Simulation summary

When Hf2CoPd (space group C2/m) is calculated with r²SCAN, the Vzz(Co) is 6.91 ×10²¹ V/m², the quadrupole asymmetry parameter for cobalt is 0.61, the magnitude of the Co quadrupole coupling constant is 70.2 MHz, the highest Co NQR frequency is 14.4 MHz, the Vzz(Pd) is -7.82 ×10²¹ V/m² and the quadrupole asymmetry parameter for palladium is 0.25.

We ran r²SCAN on Ca3PtN (space group Pnma) and found that its Vzz(N) is -0.21 ×10²¹ V/m², its quadrupole asymmetry parameter for nitrogen is 0.77, its magnitude of the N quadrupole coupling constant is 0.102 MHz and its highest N NQR frequency is 0.097 MHz.

When Eu3InO (space group Pm-3m) is calculated with r2SCAN+rVV10, the Vzz(Eu) is -17.2 ×10²¹ V/m², the quadrupole asymmetry parameter for europium is 0.00, the magnitude of the Eu quadrupole coupling constant is 377 MHz, the highest Eu NQR frequency is 113 MHz, the Vzz(In) is 0.00 ×10²¹ V/m² and the Vzz(O) is 0.00 ×10²¹ V/m².

We ran r²SCAN on BaAg6Sb2 (space group P4/mmm) and found that its Vzz(Ba) is 1.39 ×10²¹ V/m², its quadrupole asymmetry parameter for barium is 0.00, its magnitude of the Ba quadrupole coupling constant is 7.94 MHz, its highest Ba NQR frequency is 3.97 MHz, its Vzz(Sb) is 25.1 ×10²¹ V/m² and its quadrupole asymmetry parameter for antimony is 0.00.

We ran r²SCAN on sillenite-type Bi12GeO20 and found that its Vzz(Bi) is -62.9 ×10²¹ V/m², its quadrupole asymmetry parameter for bismuth is 0.18, its magnitude of the Bi quadrupole coupling constant is 641 MHz, its highest Bi NQR frequency is 107 MHz and its Vzz(Ge) is 0.00 ×10²¹ V/m².

When LaNb2Ge2 (space group I4/mmm) is calculated with r²SCAN, the Vzz(La) is -9.15 ×10²¹ V/m², the quadrupole asymmetry parameter for lanthanum is 0.00, the magnitude of the La quadrupole coupling constant is 45.6 MHz, the highest La NQR frequency is 9.76 MHz, the Vzz(Nb) is 2.88 ×10²¹ V/m² and the quadrupole asymmetry parameter for niobium is 0.00.

When Ti6Nb2Al (space group C2/m) is calculated with r²SCAN, the Vzz(Nb) is 2.67 ×10²¹ V/m², the quadrupole asymmetry parameter for niobium is 0.99, the magnitude of the Nb quadrupole coupling constant is 20.6 MHz, the highest Nb NQR frequency is 3.15 MHz, the Vzz(Al) is 0.47 ×10²¹ V/m² and the quadrupole asymmetry parameter for aluminum is 0.74.

We ran r²SCAN on Nb2Rh3In2 (space group R-3m) and found that its Vzz(Nb) is 11.4 ×10²¹ V/m², its quadrupole asymmetry parameter for niobium is 0.00, its magnitude of the Nb quadrupole coupling constant is 87.8 MHz, its highest Nb NQR frequency is 14.6 MHz, its Vzz(In) is -4.12 ×10²¹ V/m² and its quadrupole asymmetry parameter for indium is 0.00.

We ran r2SCAN+rVV10 on Ta2NiTeSe4 (space group Cmcm) and found that its Vzz(Ni) is -1.86 ×10²¹ V/m², its quadrupole asymmetry parameter for nickel is 0.14, its magnitude of the Ni quadrupole coupling constant is 7.29 MHz, its highest Ni NQR frequency is 3.66 MHz, its Vzz(Ta) is -10.6 ×10²¹ V/m² and its quadrupole asymmetry parameter for tantalum is 0.58.

When La6ZnSe5 (space group C2/m) is calculated with r2SCAN+rVV10, the Vzz(Zn) is -0.32 ×10²¹ V/m², the quadrupole asymmetry parameter for zinc is 0.18, the magnitude of the Zn quadrupole coupling constant is 0.943 MHz and the highest Zn NQR frequency is 0.281 MHz.

When LiPu2Br6 (space group P-31m) is calculated with r2SCAN+rVV10, the Vzz(Li) is 0.00 ×10²¹ V/m², the Vzz(Br) is -4.02 ×10²¹ V/m², the quadrupole asymmetry parameter for bromine is 0.10, the magnitude of the Br quadrupole coupling constant is 30.0 MHz and the highest Br NQR frequency is 15.0 MHz.

When KBa2P5O15 (space group Pc) is calculated with r²SCAN, the Vzz(K) is 1.44 ×10²¹ V/m², the quadrupole asymmetry parameter for potassium is 0.76, the magnitude of the K quadrupole coupling constant is 2.09 MHz and the highest K NQR frequency is 1.14 MHz.

We ran r²SCAN on LaGaAl (space group Pnma) and found that its Vzz(La) is -3.66 ×10²¹ V/m², its quadrupole asymmetry parameter for lanthanum is 0.90, its magnitude of the La quadrupole coupling constant is 18.2 MHz, its highest La NQR frequency is 3.57 MHz, its Vzz(Ga) is 5.61 ×10²¹ V/m² and its quadrupole asymmetry parameter for gallium is 0.28.

We ran r²SCAN on ZrZnSi (space group P-6m2) and found that its Vzz(Zr) is -1.98 ×10²¹ V/m², its quadrupole asymmetry parameter for zirconium is 0.00, its magnitude of the Zr quadrupole coupling constant is 8.41 MHz, its highest Zr NQR frequency is 2.52 MHz, its Vzz(Zn) is -0.11 ×10²¹ V/m² and its quadrupole asymmetry parameter for zinc is 0.00.

We ran r²SCAN on ThCo2Ge2 (space group I4/mmm) and found that its Vzz(Th) is -13.9 ×10²¹ V/m², its quadrupole asymmetry parameter for thorium is 0.00, its magnitude of the Th quadrupole coupling constant is 1042 MHz, its highest Th NQR frequency is 313 MHz, its Vzz(Co) is -3.13 ×10²¹ V/m² and its quadrupole asymmetry parameter for cobalt is 0.00.

When Cr2N (space group I41/amd) is calculated with r²SCAN, the Vzz(Cr) is -5.44 ×10²¹ V/m², the quadrupole asymmetry parameter for chromium is 0.04, the magnitude of the Cr quadrupole coupling constant is 19.7 MHz, the highest Cr NQR frequency is 9.87 MHz, the Vzz(N) is 1.02 ×10²¹ V/m² and the quadrupole asymmetry parameter for nitrogen is 0.00.